First-principles data

MACE-MPA-0 (machine-learned potential) run on platinum dialuminide [P-3m1] finished: cell volume = 47.59 Å³, number of atoms in the cell = 3, volume per atom = 15.86 Å³
r2SCAN+rVV10 run on cobalt ditelluride [P-3m1] finished: cell volume (Z = 1) = 67.41 Å³